[r2SCAN+rVV10] Ti(0001) on HfO2(110) (polar orthorhombic hafnia structure): interfacial distance = 1.52 Å
[r2SCAN meta-GGA] BaPd3In2 in P6/mmm: Vzz at the Ba nucleus = 7.99 ×10²¹ V/m², EFG asymmetry parameter η at the Ba site = 0.00, absolute value of the nuclear quadrupole coupling constant of barium = 45.6 MHz, highest Ba NQR frequency = 22.8 MHz, Vzz at the Pd nucleus = 5.41 ×10²¹ V/m², EFG asymmetry parameter η at the Pd site = 0.81